PET-OMat-S (machine-learned potential) predicts that cubic MnCo2In (space group #225) has a volume of the conventional unit cell of 212.7 Å³, a number of atoms in the cell of 16 and a volume per atom of 13.30 Å³.